DFT results

When Fr₂HfCl₆ in P3̄m1, no. 164 is calculated with HSE06, the conventional cell volume (9 atoms) is 304.7 Å³.
When Y₂GeTaN₅ in Cmc2₁, no. 36 is calculated with r²SCAN, the conventional cell volume (36 atoms) is 434.9 Å³.
When In in I4/mmm, no. 139 is calculated with LDA, the conventional cell volume (2 atoms) is 49.35 Å³.
We ran r²SCAN on LaMgAg2In2 in P-3m1 and found that its conventional cell volume is 143.1 Å³ and its number of atoms in the cell is 6.
When CsNpTaO6 in Imma is calculated with r²SCAN, the conventional cell volume (Z = 4) is 619.6 Å³.
When HfSiO₄ in Ima2, no. 46 is calculated with MACE-MPA-0+D3(BJ) (machine-learned potential), the conventional cell volume (24 atoms) is 606.5 Å³.
When MnFeCo4Ge2 in R-3m is calculated with r²SCAN, the conventional cell volume (hexagonal axes, 24 atoms) is 276.5 Å³.
We ran EAM (force field) on W₃Mo in Fm3̄m, no. 225 and found that its conventional cell volume is 254.3 Å³ and its number of formula units Z is 4.
We ran PBE on InBAsSb in R3m and found that its conventional cell volume (hexagonal axes, 12 atoms) is 259.2 Å³ and its volume per atom is 21.60 Å³.
We ran WC on SrHfSb₂Te₂ in P4mm, no. 99 and found that its conventional cell volume (6 atoms) is 165.5 Å³.
When ReTi₂S₂Se₄ in P3m1, no. 156 is calculated with r2SCAN+D3(BJ), the conventional cell volume is 191.3 Å³ and the number of formula units Z is 1.
We ran SevenNet-0+D3(BJ) (machine-learned potential) on Ba3SiO5 in P-43m and found that its conventional cell volume is 167.7 Å³ and its number of formula units Z is 1.
When In₂AlGaS₆ in R3, no. 146 is calculated with PET-OMAD-S (machine-learned potential), the conventional cell volume (hexagonal axes) is 591.0 Å³ and the number of formula units Z is 3.
We ran PBEsol on WSe₂ in P4₂/mnm, no. 136 and found that its conventional cell volume (Z = 2) is 125.6 Å³.
We ran PBEsol on HoAg₂Tl in Fm3̄m, no. 225 and found that its conventional cell volume is 328.2 Å³ and its number of formula units Z is 4.
We ran r2SCAN+U on Ca₄MnO₅ in R3̄m, no. 166 and found that its conventional cell volume (hexagonal axes) is 395.1 Å³ and its number of formula units Z is 3.